Simulation summary

At the DFT (r2SCAN) level, LiTaO2 (P63/mmc) shows a theoretical density at a temperature of 300 K of 9.48 g/cm³, a bulk modulus without zero-point or thermal effects of 165 GPa, a bulk modulus (0 K) of 159 GPa, a bulk modulus (300 K) of 155 GPa, a constant-pressure heat capacity at room temperature of 77.2 J/(mol K) and a mass-specific heat capacity at room temperature of 0.350 J g⁻¹ K⁻¹.
According to r²SCAN+rVV10, MnSn2Te4 (C2/m) has a vibrational entropy at 50 K of 66.5 J/(mol K), a vibrational entropy at 100 K of 153.3 J/(mol K), a vibrational entropy at 200 K of 263.9 J/(mol K), a vibrational entropy at 298 K of 331.1 J/(mol K), a vibrational entropy at 600 K of 452.2 J/(mol K) and a vibrational entropy at 1000 K of 541.1 J/(mol K).
According to DFT (r2SCAN), Au3SiP7 (P21/m) has an E_above_hull of 31 meV atom⁻¹, an energy of cohesion of 3.64 eV atom⁻¹, a density of states at the Fermi energy of 0.02 per eV per atom, a bare electronic specific heat coefficient γ of 0.6 mJ/(mol K²), a crystal density of 6.94 g/cm³ and a formation enthalpy with spin-orbit coupling of -0.138 eV atom⁻¹.
At the DFT (r2SCAN) level, Sc3ZnIn (Cmcm) shows an E_above_hull of 75 meV atom⁻¹, an energy of cohesion of 3.56 eV atom⁻¹, a density of states at the Fermi energy of 0.52 per eV per atom, a bare electronic specific heat coefficient γ of 6.15 mJ/(mol K²) and a crystal density of 4.87 g/cm³.
According to PBEsol+DMFT, ordered Hf0.5Ti0.5Nb3 (Cmmm) has an electronic specific heat coefficient C_el/T of 17.184 mJ/(mol K²).
According to DFT (r2SCAN), ZrPd6Cu5 (Cmmm) has an E_above_hull of 28 meV atom⁻¹, an energy of cohesion of 4.48 eV atom⁻¹, a density of states at the Fermi energy of 0.34 per eV per atom, a bare electronic specific heat coefficient γ of 9.6 mJ/(mol K²) and a crystal density of 10.36 g/cm³.
According to DFT (r2SCAN), Ca4GeP4 (P42/nmc) has a vibrational entropy at 50 K of 18.0 J/(mol K), a vibrational entropy at 100 K of 75.6 J/(mol K), a vibrational entropy at 200 K of 185.4 J/(mol K), a vibrational entropy at 298 K of 264.6 J/(mol K), a vibrational entropy at 600 K of 414.9 J/(mol K) and a vibrational entropy at 1000 K of 527.4 J/(mol K).
At the DFT (PBEsol) level, TaP2 (P-1) shows an average linear thermal expansion coefficient at room temperature of 5.047 ×10⁻⁶ K⁻¹, a mean Gruneisen parameter ⟨γ⟩ (300 K) of 1.157, a C_P(T = 300 K) of 64.77 J/(mol K) and an entropy at 298.15 K of 67.89 J/(mol K).
According to DFT (r2SCAN), Sc5CS4 (I4/mmm) has an E_above_hull of 76 meV atom⁻¹, an energy of cohesion of 5.81 eV atom⁻¹, a density of states at the Fermi energy of 0.37 per eV per atom, a bare electronic specific heat coefficient γ of 8.7 mJ/(mol K²) and a crystal density of 3.59 g/cm³.
According to r²SCAN+U, Rb2CrF5 (Pnma) has a molar heat capacity at constant volume at 50 K of 53.6 J/(mol K), a molar heat capacity at constant volume at 100 K of 103.2 J/(mol K), a molar heat capacity at constant volume at 200 K of 152.8 J/(mol K), a molar heat capacity at constant volume at 298 K of 173.6 J/(mol K), a molar heat capacity at constant volume at 600 K of 192.0 J/(mol K) and a molar heat capacity at constant volume at 1000 K of 196.8 J/(mol K).
At the PBEsol+DMFT level, InRuO3 (Pnma) shows an electronic specific heat coefficient C_el/T of 60.90 mJ/(mol K²).
According to DFT (r2SCAN), LaPt5Sn2 (Immm) has an E_above_hull of 149 meV atom⁻¹, an energy of cohesion of 5.52 eV atom⁻¹, a density of states at the Fermi energy of 0.62 per eV per atom, a bare electronic specific heat coefficient γ of 11.60 mJ/(mol K²), a crystal density of 14.05 g/cm³ and a formation enthalpy with spin-orbit coupling of -0.630 eV atom⁻¹.
At the DFT (r2SCAN) level, LaNiAl5 (P4/mmm) shows an E_above_hull of 131 meV atom⁻¹, an energy of cohesion of 4.17 eV atom⁻¹, a density of states at the Fermi energy of 0.37 per eV per atom, a bare electronic specific heat coefficient γ of 6.09 mJ/(mol K²) and a crystal density of 4.26 g/cm³.
According to PBEsol+DMFT, the (11-20) surface of BaCuTeO6 (P312) (7.7 Å thin film) has an electronic specific heat coefficient C_el/T of 20.682 mJ/(mol K²).
At the PBEsol+DMFT level, CuS2 (Pnnm) shows an electronic specific heat coefficient C_el/T of 2.994 mJ/(mol K²).
According to r²SCAN+rVV10, ordered W0.25Mo0.75Te0.5Se0.5S (P3m1) has a molar heat capacity at constant volume at 50 K of 13.5 J/(mol K), a molar heat capacity at constant volume at 100 K of 35.1 J/(mol K), a molar heat capacity at constant volume at 200 K of 58.5 J/(mol K), a molar heat capacity at constant volume at 298 K of 66.6 J/(mol K), a molar heat capacity at constant volume at 600 K of 72.6 J/(mol K) and a molar heat capacity at constant volume at 1000 K of 74.1 J/(mol K).
According to DFT (r2SCAN), Pd2O2F3 (C2/c) has a vibrational entropy at 50 K of 7.7 J/(mol K), a vibrational entropy at 100 K of 30.8 J/(mol K), a vibrational entropy at 200 K of 88.2 J/(mol K), a vibrational entropy at 298 K of 138.6 J/(mol K), a vibrational entropy at 600 K of 245.7 J/(mol K) and a vibrational entropy at 1000 K of 331.1 J/(mol K).
At the DFT (r2SCAN) level, melt-quenched amorphous W3B2 (remark: a learned potential made the glass) shows a DOS at E_F of 0.40 per eV per atom and a bare linear-in-T coefficient of the electronic specific heat of 1.14 ×10⁻⁴ k_B/K per atom.
At the PBEsol+DMFT level, the (100) surface of TiNi3Al4 (I4/mmm) (3.9 Å thin film) shows an electronic specific heat coefficient C_el/T of 33.576 mJ/(mol K²).
According to DFT (r2SCAN), BaAuAlGe2 (I4mm) has an E_above_hull of 79 meV atom⁻¹, an energy of cohesion of 3.87 eV atom⁻¹, a density of states at the Fermi energy of 0.30 per eV per atom, a bare electronic specific heat coefficient γ of 3.55 mJ/(mol K²), a crystal density of 7.41 g/cm³ and a formation enthalpy with spin-orbit coupling of -0.520 eV atom⁻¹.
According to DFT (r2SCAN), Sr2AgSn (Fm-3m) has an E_above_hull of 65 meV atom⁻¹, an energy of cohesion of 2.96 eV atom⁻¹, a density of states at the Fermi energy of 0.61 per eV per atom, a bare electronic specific heat coefficient γ of 5.72 mJ/(mol K²), a crystal density of 5.32 g/cm³ and a formation enthalpy with spin-orbit coupling of -0.529 eV atom⁻¹.
At the PBEsol+DMFT level, LaRhGeO (P4/nmm) shows an electronic specific heat coefficient C_el/T of 3.272 mJ/(mol K²).
At the DFT (r2SCAN) level, Mg3Sn2 (R-3c) shows an E_above_hull of 86 meV atom⁻¹, an energy of cohesion of 2.48 eV atom⁻¹, a density of states at the Fermi energy of 0.16 per eV per atom, a bare electronic specific heat coefficient γ of 1.85 mJ/(mol K²), a crystal density of 4.11 g/cm³ and a formation enthalpy with spin-orbit coupling of -0.150 eV atom⁻¹.
At the r²SCAN, harmonic, at constant volume level, TaV2C2 (R-3m) shows a harmonic heat capacity C_V at 298 K (r2SCAN) of 91.5 J/(mol K).
According to DFT (r2SCAN), Ti5Rh6Al (Immm) has an E_above_hull of 14 meV atom⁻¹, an energy of cohesion of 5.86 eV atom⁻¹, a density of states at the Fermi energy of 0.67 per eV per atom, a bare electronic specific heat coefficient γ of 19.0 mJ/(mol K²) and a crystal density of 8.44 g/cm³.
According to r²SCAN, harmonic, ZrSnO4 (Pca21) has an upper-to-lower edge frequency ratio of the lowest phonon band gap (r2SCAN, 1 if no gap) of 1.01, a vibrational zero-point energy at the r²SCAN level of 69.0 meV atom⁻¹ and a vib. entropy (298 K, r2SCAN) of 107.4 J/(mol K).
According to DFT (r2SCAN), PrZn2 (Imma) has a molar heat capacity at constant volume at 50 K of 35.4 J/(mol K), a molar heat capacity at constant volume at 100 K of 59.7 J/(mol K), a molar heat capacity at constant volume at 200 K of 70.5 J/(mol K), a molar heat capacity at constant volume at 298 K of 72.9 J/(mol K), a molar heat capacity at constant volume at 600 K of 74.4 J/(mol K) and a molar heat capacity at constant volume at 1000 K of 74.7 J/(mol K).
According to DFT (r2SCAN), MgPdAuGa (Pmmm) has an E_above_hull of 99 meV atom⁻¹, an energy of cohesion of 3.55 eV atom⁻¹, a density of states at the Fermi energy of 0.28 per eV per atom, a bare electronic specific heat coefficient γ of 2.64 mJ/(mol K²), a crystal density of 10.39 g/cm³ and a formation enthalpy with spin-orbit coupling of -0.539 eV atom⁻¹.
At the DFT (r2SCAN) level, BaAu6Al2Sn2 (P-1) shows an E_above_hull of 87 meV atom⁻¹, an energy of cohesion of 3.69 eV atom⁻¹, a density of states at the Fermi energy of 0.33 per eV per atom, a bare electronic specific heat coefficient γ of 8.6 mJ/(mol K²), a crystal density of 10.29 g/cm³ and a formation enthalpy with spin-orbit coupling of -0.407 eV atom⁻¹.
At the DFT (r2SCAN) level, Ba2CoAgN (P4/mmm) shows an E_above_hull of 43 meV atom⁻¹, an energy of cohesion of 3.69 eV atom⁻¹, a density of states at the Fermi energy of 0.46 per eV per atom, a bare electronic specific heat coefficient γ of 5.35 mJ/(mol K²) and a crystal density of 6.25 g/cm³.
At the r²SCAN, quasi-harmonic to first order, at constant pressure, with the electrons' part, if any level, CuBe3AlO5 (R3m) shows a constant-pressure heat capacity C_p at room temperature computed with the r2SCAN functional of 151 J/(mol K).
According to PBEsol+DMFT, Nb2Ga (I4/mmm) has an electronic specific heat coefficient C_el/T of 8.757 mJ/(mol K²).